First-principles data

1. Dy2Fe12Al5 (space group R3m): r²SCAN (remark: 4f moments left out) largest local moment 2.77 μ_B, magnetization 1.24 T, Fermi-level spin polarization magnitude 28 %, energy change from FM to the most stable non-FM ordering 23 meV per magnetic atom
2. V4SiSb2 (space group I4/mcm): r²SCAN largest local moment 1.49 μ_B, magnetization 0.00 T, Fermi-level spin polarization magnitude 0.00 %, energy change from FM to the most stable non-FM ordering -89 meV per magnetic atom